First-principles data

Ge$_3$O$_4$ in #135, F$_{O}$, site 8g at 0.33 0.83 0.25 by r2SCAN with HSE06 band edges => zero-phonon line energy E$_{ZPL}$ for capture of a hole by the defect with charge -1 1.63 eV, d$_{FC}$ (hole capture, initial charge state -1) 1.22 eV, average phonon energy for hole capture in charge state -1 40 meV, classical hole capture barrier (q = -1) 0.03 eV
sulvanite-type NbCu$_3$S$_4$, Cu$_{i}$ by r2SCAN with HSE06 band edges => zero-phonon line energy E$_{ZPL}$ for capture of a hole by the defect with charge 0 2.00 eV, d$_{FC}$ (hole capture, initial charge state 0) 0.05 eV, peak photon energy emitted if hole capture by the 0 charge state is radiative 1.95 eV, emission FWHM at 300 K for hole capture in charge state 0 0.12 eV
beta-Ga$_2$Se$_3$, Ga$_{i}$ by r2SCAN with HSE06 band edges => zero-phonon line energy E$_{ZPL}$ for capture of a hole by the defect with charge +2 1.13 eV, d$_{FC}$ (hole capture, initial charge state +2) 0.47 eV, average phonon energy for hole capture in charge state +2 21 meV, lower bound on the Huang–Rhys factor S for hole capture in charge state +2 22.2, classical hole capture barrier (q = +2) 0.23 eV, peak photon energy emitted if hole capture by the +2 charge state is radiative 0.65 eV
Ga$_2$BaSi$_2$O$_8$ in #15, F$_{O}$, site 8f at 0.14 0.05 0.4 by r2SCAN with HSE06 band edges => zero-phonon line energy E$_{ZPL}$ for capture of a hole by the defect with charge -1 4.20 eV, d$_{FC}$ (hole capture, initial charge state -1) 2.25 eV, peak photon energy emitted if hole capture by the -1 charge state is radiative 1.96 eV, emission FWHM at 300 K for hole capture in charge state -1 0.92 eV
GeSeS in #14, N$_{S}$ by r2SCAN+rVV10 with HSE06 band edges => 0–0 transition energy for electron capture starting from charge state 0 1.71 eV, Franck–Condon shift for electron capture at charge 0 0.40 eV, mean energy of the phonons coupled to electron capture by a center of charge 0 39 meV, S (Huang–Rhys, lower bound) for e⁻ capture at q = 0 10.3, classical NMP barrier (e⁻ capture, initial charge state 0) 1.09 eV, luminescence band maximum for radiative capture of an electron by the defect with charge 0 1.32 eV
YSrF$_5$ in #15, Mg$_{Y}$ by r2SCAN with HSE06 band edges (remark: further charges may be stable) => 0–0 transition energy for electron capture starting from charge state 0 7.72 eV, Franck–Condon shift for electron capture at charge 0 2.68 eV, mean energy of the phonons coupled to electron capture by a center of charge 0 52 meV, S (Huang–Rhys, lower bound) for e⁻ capture at q = 0 51.8, classical NMP barrier (e⁻ capture, initial charge state 0) 2.37 eV, luminescence band maximum for radiative capture of an electron by the defect with charge 0 5.04 eV
B3 AlP, V$_{P}$ by r2SCAN with HSE06 band edges => zero-phonon line energy E$_{ZPL}$ for capture of a hole by the defect with charge 0 1.80 eV, d$_{FC}$ (hole capture, initial charge state 0) 0.38 eV, average phonon energy for hole capture in charge state 0 33 meV, lower bound on the Huang–Rhys factor S for hole capture in charge state 0 11.5, classical hole capture barrier (q = 0) 1.35 eV, peak photon energy emitted if hole capture by the 0 charge state is radiative 1.42 eV
wollastonite-1A (CaSiO$_3$), V$_{Ca}$, site 2i at 0.03 0.25 0.01 by r2SCAN with HSE06 band edges => 0–0 transition energy for electron capture starting from charge state -1 3.99 eV, Franck–Condon shift for electron capture at charge -1 1.23 eV, mean energy of the phonons coupled to electron capture by a center of charge -1 69 meV, S (Huang–Rhys, lower bound) for e⁻ capture at q = -1 17.9, classical NMP barrier (e⁻ capture, initial charge state -1) 1.53 eV, luminescence band maximum for radiative capture of an electron by the defect with charge -1 2.75 eV